r2SCAN run on intermetallic Sc2CoCuGa4 (Amm2) finished: energy above hull (E_hull) = 0.0 meV per atom, cohesive energy Ec = 4.03 eV per atom, electronic DOS g(EF) = 0.39 per eV per atom, unenhanced Sommerfeld coefficient γ = 7.36 mJ/(mol K²), density = 6.58 g/cm3
a learned potential, harmonic, at constant volume, without any electrons' part, on a structure that the potential relaxed and DFT didn't run on Ca2O2F2 (P6_3/mmc) finished: constant-volume heat capacity CV at 298 K (MLIP, harmonic approximation) = 126.6 J/(mol K)
r2SCAN run on intermetallic Mn2Ni3Pd3 (Pmmm) finished: energy above hull (E_hull) = 74 meV per atom, cohesive energy Ec = 4.33 eV per atom, electronic DOS g(EF) = 0.57 per eV per atom, unenhanced Sommerfeld coefficient γ = 10.72 mJ/(mol K²), density = 9.58 g/cm3
PBEsol+DMFT run on intermetallic PdAgSn4 (P4/mmm), (101) surface, t_film = 7.6 Å finished: electronic heat capacity coefficient = 4.992 mJ/(mol K²)
r2SCAN run on Ta4NbSn2 (R-3m) finished: energy above hull (E_hull) = 87 meV per atom, cohesive energy Ec = 6.42 eV per atom, electronic DOS g(EF) = 0.65 per eV per atom, unenhanced Sommerfeld coefficient γ = 10.64 mJ/(mol K²), density = 13.28 g/cm3, formation energy per atom including spin-orbit coupling = -0.033 eV per atom
PBEsol+DMFT run on intermetallic HfNi7 (P-6m2) finished: electronic heat capacity coefficient = 60.264 mJ/(mol K²)
r2SCAN run on LaRhZn (C2/m) finished: energy above hull (E_hull) = 51 meV per atom, cohesive energy Ec = 4.27 eV per atom, electronic DOS g(EF) = 0.57 per eV per atom, unenhanced Sommerfeld coefficient γ = 3.99 mJ/(mol K²), density = 8.06 g/cm3
PBEsol+DMFT run on intermetallic Rh3In (Pm-3m) finished: electronic heat capacity coefficient = 12.808 mJ/(mol K²)